Formula  Symmetry  System  Method  Remark  Result
SnI2  P-3m1  interstitial H  r2SCAN+rVV10, against HSE06's band edges  -  depth of the donor charge transition level from the CBM 1.34 eV; acceptor ionisation energy (EA − EV) 0.99 eV; depth of the defect's deepest level from the nearer band edge 0.99 eV
rhombohedral AlIn3O6  R-3  K(i) center  a hydrogen-like model (on r2SCAN's band mass)  a hydrogen-like estimate  depth of the donor charge transition level from the CBM 0.03 eV; depth of the defect's deepest level from the nearer band edge 0.03 eV
β-AgI  -  H(i) center  r2SCAN, against HSE06's band edges  -  depth of the donor charge transition level from the CBM 1.69 eV; acceptor ionisation energy (EA − EV) 1.20 eV; depth of the defect's deepest level from the nearer band edge 1.20 eV; formation energy of H_i⁺ at the VBM 1.21 eV
MgCd3S4  P-43m  Li on Mg's site  r2SCAN+rVV10, against HSE06's band edges  -  depth of the donor charge transition level from the CBM 2.36 eV; acceptor ionisation energy (EA − EV) 0.50 eV; depth of the defect's deepest level from the nearer band edge 0.50 eV; peak emission energy Eem of the defect 1.50 eV; classical capture barrier 0.80 eV
orthorhombic GeSiSb2As2  Pbam  H(i) center  r2SCAN+rVV10, against HSE06's band edges  -  depth of the donor charge transition level from the CBM 0.36 eV; acceptor ionisation energy (EA − EV) 0.59 eV; depth of the defect's deepest level from the nearer band edge 0.36 eV; formation energy of H_i⁺ at the VBM 1.08 eV
monoclinic Bi2O6S  C2/c  Co(Bi) center  r2SCAN, against HSE06's band edges  -  depth of the donor charge transition level from the CBM 3.12 eV; acceptor ionisation energy (EA − EV) 1.50 eV; depth of the defect's deepest level from the nearer band edge 1.50 eV
rhombohedral TaCuO3  R-3c  H(i) center  a hydrogen-like model (on r2SCAN's band mass)  a hydrogen-like estimate  depth of the donor charge transition level from the CBM 0.00 eV; depth of the defect's deepest level from the nearer band edge 0.00 eV